Computed values

compound  symmetry  functional  result
B20 CoSi  P213  PET-MAD-S 1.6 (machine-learned potential)  volume of the unit cell 83.91 Å³; number of atoms in the cell 8
HgZnMg2Se2Te2  Amm2  B1WC  volume of the conventional unit cell 457.4 Å³; number of atoms in the cell 16
Ag4Ru5  I4/mmm  DFT-PBEsol  volume of the conventional unit cell 265.3 Å³; number of formula units Z 2
PtMo3Se3STe4  Cm  DFT-PBEsol  unit-cell volume 536.8 Å³; number of atoms in the cell 24
AgLa5S8  I-4  DFT (r2SCAN)  conventional cell volume 666.1 Å³; number of formula units Z 2
Ti4InN2S  P-6m2  vdW-DF-cx  cell volume 104.2 Å³; number of atoms in the cell 8
LaAg  Pm-3m  DFT-PBE  volume of the unit cell 56.18 Å³; number of atoms in the cell 2; volume per atom 28.09 Å³
In2SeS  R3m  r2SCAN+rVV10  unit cell volume (hexagonal axes) 333.8 Å³; number of formula units Z 3